DFT results

## S3 Se1 W2 [P-6m2, no. 187], vacancy on the sulfur sublattice, at (0, 0, 0.31), Wyckoff 2g, synthesis conditions most conducive to this defect
r²SCAN+rVV10 with HSE06 band edges results
E_form at the VBM (q = 0): 2.12 eV
E_form at the VBM (q = -1): 3.19 eV
E_form at the VBM (q = -2): 4.44 eV

## GdScO3(100) covered by trigonal Si3N4(10-10)
r²SCAN+rVV10 results
work of separation: 3.58 J m⁻²
shortest interfacial contact distance: 1.64 Å
dipole-induced potential shift at the interface: 3.24 eV

## Pb2 Se3 Sn1 [P2/m, no. 10], iodine-for-selenium substitution (site 3 of 4), sublattice concentration 1/12
HSE results
theoretical HOMO-LUMO gap: 0.000 eV

## Cd4 S2 Se1 Te1 [Amm2, no. 38]
vdW-DF-C09 results
theoretical bandgap energy: 0.35 eV

## MgCoNiSn [F-43m]
r²SCAN results
Co 3d partial density of states at the Fermi level per eV per Co atom: 0.36
Ni 3d partial density of states at the Fermi level per eV per Ni atom: 0.22
Sn 5s partial density of states at the Fermi level per eV per Sn atom: 0.030
Sn 5p partial density of states at the Fermi level per eV per Sn atom: 0.28

## Fe3Rh2Pd3 [Pmmm]
r²SCAN results
shear modulus μ: 65.9 GPa
Young modulus: 177 GPa
transverse contraction ratio: 0.35
theoretical density: 10.3 g/cm³
modulus of hydrostatic compression: 190 GPa
universal elastic anisotropy (A_U): 2.3

## Ba1 O1 Se1 Zn1 [Cmcm, no. 63]
r²SCAN results
elastic modulus c44: 29.3 GPa
elastic modulus c55: 26.8 GPa
elastic modulus c66: 47.7 GPa

## LiN3 [R-3m], +2.25% shear strain between [0001] and [1-100]
GGA-PBEsol results
average nearest-neighbor distance ⟨d_NN⟩: 1.437 Å
minimum distance from Li to its nearest neighbors: 2.203 Å
longest Li bond length in the first coordination shell: 2.237 Å

## wurtzite AlN [P6_3mc, no. 186], interstitial nitrogen
PBE0 results
(3+/2+) thermodynamic transition level above the valence band edge: 0.47 eV
(2+/+) thermodynamic transition level above the valence band edge: 0.89 eV
(+/0) thermodynamic transition level above the valence band edge: 2.60 eV
(0/-) thermodynamic transition level above the valence band edge: 3.09 eV
(-/3-) thermodynamic transition level above the valence band edge: 5.40 eV

## B2 Na2 S7 [C2/c, no. 15]
r²SCAN results
electron effective mass m*: 0.87 m0

## BaAg2SiS4 [I-42m]
r²SCAN results
cell volume per atom: 23.1 A^3/atom

## In3 S6 Sb1 [P2_1/m, no. 11], electrons as charge carriers
r²SCAN + spin-orbit coupling results
Seebeck coefficient (1e+18 cm⁻³ doping, 300 K): -561 uV/K
Seebeck coefficient (1e+19 cm⁻³ doping, 300 K): -364 uV/K
Seebeck coefficient (1e+20 cm⁻³ doping, 300 K): -175 uV/K
Seebeck coefficient (1e+21 cm⁻³ doping, 300 K): -52 uV/K

## Co3 Ga1 [Fm-3m, no. 225]
PBEsol+DMFT results
long-time d-shell moment in the paramagnet (maximum over sites): 1.699 μB
maximum instantaneous local moment of a d shell: 1.915 μB

## Br6 Pb1 Pd1 [R-3m, no. 166]
r²SCAN+rVV10 results
cell volume per atom: 31.9 A^3/atom

## Ce1 Hf3 O8 [P-1, no. 2], vacancy on the hafnium sublattice, 2i, frac. coords. 0.23 0.71 0.99, growth conditions minimizing the defect's E_form
r²SCAN with HSE06 band edges results
remark: further charges may be stable
E_form at the VBM (q = +2): 4.05 eV
E_form at the VBM (q = +1): 4.51 eV
E_form at the VBM (q = 0): 5.94 eV
E_form at the VBM (q = -1): 7.60 eV
E_form at the VBM (q = -2): 9.39 eV
E_form at the VBM (q = -4): 12.90 eV

## Ba2SiTe2Se2 [P21/m]
r²SCAN+rVV10 results
Ba a-axis RMS displacement at 298 K: 0.134 Å
Ba rms displacement from equilibrium along b, ⟨u_b²⟩^(1/2), at 298 K: 0.126 Å
Ba c-axis RMS displacement at 298 K: 0.112 Å
Si a-axis RMS displacement at 298 K: 0.111 Å
Si rms displacement from equilibrium along b, ⟨u_b²⟩^(1/2), at 298 K: 0.106 Å
Si c-axis RMS displacement at 298 K: 0.112 Å

## Cs1 La1 Mg1 Te3 [Cmcm, no. 63]
r²SCAN+rVV10 shifted to the HSE06 gap results
theoretical offset of the absorption onset above the band gap: 0.16 eV
threshold energy for direct absorption of 10 per micrometer: 3.08 eV
α_direct at λ = 589 nm: 0.00 per μm
ideal solar cell efficiency for a 0.5 μm thick absorber with direct absorption only: 8.6 %

## La3SnSb [Cmmm]
r²SCAN+rVV10 results
imaginary part of the interband dielectric function at 0.5 eV: 59
imaginary part of the interband dielectric function at 0.75 eV: 31
imaginary part of the interband dielectric function at 1 eV: 19
imaginary part of the interband dielectric function at 1.25 eV: 16
imaginary part of the interband dielectric function at 1.5 eV: 17
imaginary part of the interband dielectric function at 2 eV: 15

## Bi1 Cl1 I5 In2 K1 [P1, no. 1]
LDA results
remark: doubtful: it relaxed to a cell whose proportions differ from the given one's by over 8%
cell volume per atom: 40.0 A^3/atom

## SrScTbS4 [Pnma], random alloy
r²SCAN results
heat of mixing: 10.3 meV atom⁻¹
regular solution parameter Ω: 0.144 eV per shared site
theoretical density: 4.28 g/cm³
volume expansion relative to Vegard's rule: 0.2 %

## Hf1 Li2 Ti1 [P4mm, no. 99]
WC results
cell volume per atom: 19.3 A^3/atom

## F1 Nb1 O3 Rb2 [I4mm, no. 107]
r²SCAN results
m*_DOS (electrons): 1.5 m0
conduction-band effective DOS at 300 K: 4.6e+19 cm⁻³
energy difference between the first and second conduction bands: 1.63 eV
m_h*: 1.7 m0
DOS effective mass m*_DOS (holes): 3.5 m0
N_v at 300 K: 1.7e+20 cm⁻³

## Pm-3m YPd3(100) on P42/mnm MoO2(100), fit 2
r²SCAN+rVV10 results
work of separation: 1.95 J m⁻²
shortest interfacial contact distance: 2.08 Å
junction contact potential: -2.56 eV

## Ag1 Br4 Co1 Na1 [I-4, no. 82]
r²SCAN+U+rVV10 results
magnetization M: 0.43 μ_B/atom